{"compound": "ordered VMo0.5W0.5", "space_group": "Pmmm", "method": "HSEsol", "cell volume (4 atoms) [Å³]": 56.13}
{"compound": "AgSc2In", "space_group": "Pmmm", "method": "WC", "cell volume (Z = 1) [Å³]": 82.27, "volume per atom [Å³]": 20.57}
{"compound": "Zr2NBr2", "space_group": "P-3m1", "method": "rev-vdW-DF2", "cell volume (Z = 1) [Å³]": 97.80}
{"compound": "sodium copper gallium sulfide NaCuGaS3", "space_group": "Imm2", "method": "PBE+D4", "cell volume (Z = 2) [Å³]": 217.1, "volume per atom [Å³]": 18.09}
{"compound": "magnesium zinc indium oxide MgZn2In2O6", "space_group": "R3m", "method": "DFT-PBEsol", "cell volume (hexagonal axes) [Å³]": 419.6, "number of atoms in the cell": 33, "volume per atom [Å³]": 12.72}
{"compound": "titanium ruthenium antimonide Ti2Ru3Sb2", "space_group": "R3m", "method": "MACE-MPA-0 (machine-learned potential)", "cell volume (hexagonal axes) [Å³]": 352.6, "number of formula units Z": 3, "volume per atom [Å³]": 16.79}
{"compound": "intermetallic Ni5PtZn2", "space_group": "I4/mmm", "method": "DFT (r2SCAN)", "cell volume [Å³]": 188.6, "number of formula units Z": 2}
{"compound": "silver gold gallium oxide AgAu3Ga4O8", "space_group": "R-3m", "method": "DFT-PBEsol", "cell volume (hexagonal axes) [Å³]": 573.6, "number of atoms in the cell": 48}
{"compound": "β-mercury sulfide", "space_group": "F-43m", "method": "DFT-PBEsol", "cell volume [Å³]": 204.2, "number of atoms in the cell": 8, "volume per atom [Å³]": 25.53}
{"compound": "intermetallic Ti3Rh6SnPb2", "space_group": "Immm", "method": "hybrid DFT (HSE06)", "cell volume (24 atoms) [Å³]": 377.4}
{"compound": "ZrSnS2Se2", "space_group": "Cm", "method": "PET-MAD-S 1.6 (machine-learned potential)", "cell volume (24 atoms) [Å³]": 611.9}
{"compound": "tantalum niobium tungsten carbide TaNb3WC5", "space_group": "R3m", "method": "DFT-PBE", "cell volume (hexagonal axes, Z = 3) [Å³]": 330.3}
{"compound": "BeO", "space_group": "F-43m", "method": "PET-OMat-S (machine-learned potential)", "cell volume [Å³]": 56.53, "number of formula units Z": 4}
{"compound": "copper platinum oxide Cu3PtO6", "space_group": "P1", "method": "r²SCAN+U", "cell volume (10 atoms) [Å³]": 101.5}
{"compound": "AgBiI4 (silver bismuth tetraiodide)", "space_group": "P2/m", "method": "hybrid DFT (HSE06)", "cell volume (Z = 1) [Å³]": 254.6, "volume per atom [Å³]": 42.43}
{"compound": "Rb2MgBrCl3", "space_group": "Immm", "method": "r²SCAN+rVV10", "cell volume [Å³]": 418.9, "number of atoms in the cell": 14}